DFT results

Sr2NH [P-3m1], on the lattice of Ba2NH | vdW-DF2 | calculated E<sub>g</sub>^dir: 1.680 eV
Bi<sub>6</sub>O<sub>12</sub>Ta [R-3] | DFT-r2SCAN | N_6s(E<sub>F</sub>) of Bi in states/(eV·Bi atom): 0.27 | N_6p(E<sub>F</sub>) of Bi in states/(eV·Bi atom): 0.11 | N_5d(E<sub>F</sub>) of Ta in states/(eV·Ta atom): 0.062 | N_2p(E<sub>F</sub>) of O in states/(eV·O atom): 0.56
NPdSSc [P4/mmm], fixed ScNiNS cell | mBEEF | DOS near E<sub>F</sub> (about ±0.2 eV): 0.232 states/eV per atom | Fermi-surface average of v<sub>F</sub>: 9.022 10⁵ m/s
As in place of Ge at the interface of GeO2 on Ge(111), 1.79×10¹⁴ per cm² | DFT-r2SCAN (remark: a nearly equal site gives another shift; energies inside the oxide are probably several eV too high; an idealized interface; this method failed its lab check) | energy of the substitutional solute deep inside the Ge region, relative to the primary interface site: 0.11 eV | energy change on moving the solute from the main interface site to a substitutional site in the 6th Ge atomic layer: 0.15 eV | energy difference ΔE (substitutional site in the 3rd Ge atomic plane minus main interfacial site): 0.09 eV | energy change on moving the impurity from the main interface site to a substitutional site in the second atomic layer of Ge: 0.00 eV | E(Ge site, 1st atomic layer of Ge) − E(main interface site): 0.66 eV | ΔE<sub>site</sub> (O-substitutional, at interface, main interface site = 0): -0.04 eV